Computed values

| Compound | Space group | System | Theory | Result |
|---|---|---|---|---|
| V6NiGa | Pm-3 | (201) surface | DFT (r2SCAN) | work function Φ 4.25 eV |
| GaAlAs2 | P3m1 | +1.5% biaxial strain in the (0001) plane, other dimensions held | DFT-PBEsol | strain energy 5.112 meV/atom; mean biaxial stress (tension positive) 2.483 GPa |
| CaMg5Cu2 | Immm | (010) surface, 12.3 Å film | hybrid DFT (HSE06) | calculated electronic band gap 0.00 eV |
| KHCl2 | I4/mcm | - | HSE06+BSE | 589 nm refractive index with excitonic contributions included 1.784 |